{"formula": "Si3N4", "sg": "P3", "xc": "r²SCAN", "total magnetic moment [μB per formula unit]": 0.00}
{"formula": "tetragonal Al2RaTe4", "sg": "I422", "xc": "r²SCAN+rVV10", "magnetic moment [μB per formula unit]": 0.00}
{"formula": "hexagonal Ta2CP", "sg": "P63/mmc", "xc": "r²SCAN", "magnetic moment [μB per formula unit]": 0.00}
{"formula": "triclinic As6O5Cl8", "sg": "P1", "xc": "r²SCAN+D4", "net moment [μB/formula unit]": 0.00}
{"formula": "monoclinic ZrLu2O5", "sg": "P21/c", "xc": "r²SCAN", "net magnetic moment [μB/formula unit]": 0.00}
{"formula": "ScTi4Ga5", "sg": "P4/mmm", "xc": "PBEsol", "net moment [μB/formula unit]": 0.35}
{"formula": "tetragonal CoSbO4", "sg": "I-4m2", "xc": "PBE", "remark": "doubtful; another spin order may be lower", "total spin moment per formula unit [μB]": 1.03}
{"formula": "monoclinic V2ZrCaO8", "sg": "C2/c", "xc": "r²SCAN+rVV10", "total spin moment [μB/formula unit]": 0.00}
{"formula": "InSiPS", "sg": "Cmc21", "xc": "r²SCAN+rVV10", "magnetic moment per formula unit [μB]": 0.00}
{"formula": "NaV4O9", "sg": "Pc", "xc": "r²SCAN+U", "remark": "the magnetic order is undecided", "net moment per formula unit [μB]": 1.00}
{"formula": "orthorhombic Cd7Gd3", "sg": "Cmmm", "xc": "HSEsol", "remark": "another spin order may be lower", "total magnetic moment [μB/formula unit]": 22.21}
{"formula": "orthorhombic RuVSc", "sg": "Cmcm", "xc": "r²SCAN", "magnetic moment [μB/formula unit]": 0.00}
{"formula": "tetragonal InCsTe2", "sg": "I-42d", "xc": "r²SCAN", "magnetic moment [μB/formula unit]": 0.00}
{"formula": "hexagonal Pd3Np", "sg": "P63/mmc", "xc": "LDA", "remark": "another spin order may be lower", "total spin moment per formula unit [μB]": 3.31}
{"formula": "Cs6HgBi2", "sg": "Fm-3m", "xc": "r²SCAN+rVV10", "magnetic moment [μB per formula unit]": 0.00}
{"formula": "Na5CoSeO2", "sg": "P4/mmm", "xc": "AM05+U+SOC", "remark": "other calculations of this phase find no net moment", "total spin moment [μB per formula unit]": 2.00}
{"formula": "tetragonal NiFeYBaO5", "sg": "P4mm", "xc": "vdW-DF", "remark": "another spin order may be lower", "magnetic moment [μB per formula unit]": 5.54}
{"formula": "tetragonal MnFr2I2Cl4", "sg": "I4/mmm", "xc": "HSEsol", "remark": "another spin order may be lower", "net moment [μB/formula unit]": 3.00}
{"formula": "orthorhombic Co5LaH4", "sg": "Cmmm", "xc": "r²SCAN", "magnetic moment [μB per formula unit]": 7.89}
{"formula": "MgGa2Se2S2", "sg": "R-3m", "xc": "HSE06+D3", "net moment [μB/formula unit]": 0.00}
{"formula": "hexagonal BAs (boron arsenide)", "sg": "P63mc", "xc": "HSE06+D3", "magnetic moment [μB per formula unit]": 0.00}
{"formula": "CeICl", "sg": "P63mc", "xc": "r²SCAN+U", "remark": "the magnetic order is undecided", "net moment [μB/formula unit]": 0.00}
{"formula": "orthorhombic V2GaInO6", "sg": "Pnma", "xc": "r²SCAN+U", "net moment m per formula unit [Bohr magnetons]": 0.00}
{"formula": "Co2PdMn", "sg": "P21/m", "xc": "r²SCAN", "remark": "another spin order may be lower", "total spin moment per formula unit [μB]": 7.08}